First-principles data

compound & symmetry & system & functional & Sommerfeld parameter γ [mJ/(mol K²)] \\
\hline
intermetallic Ir5RhAl6(010) & Cmmm & 12.7-Å-thick slab & PBEsol+DMFT & 7.21 \\
Ti2PtSi2 & Immm & - & PBEsol+DMFT & 9.845 \\
zirconium nickel arsenide ZrNi2As2 & P-3m1 & - & PBEsol+DMFT & 8.675 \\
hafnium titanium bismuth antimonide Hf2Ti2BiSb & I4mm & - & PBEsol+DMFT & 10.758 \\
iron platinum phosphide FePtP & P4/nmm & - & PBEsol+DMFT & 8.448 \\
Ag2Ni2AsP & P4mm & - & PBEsol+DMFT & 11.010 \\
L10 VRh(101) & - & 4.3-Å-thick slab & PBEsol+DMFT & 16.180 \\
nickel copper sulfide NiCuS4 & C2/c & free-standing 2D crystal, layer number N = 1 & PBEsol+DMFT & 13.050 \\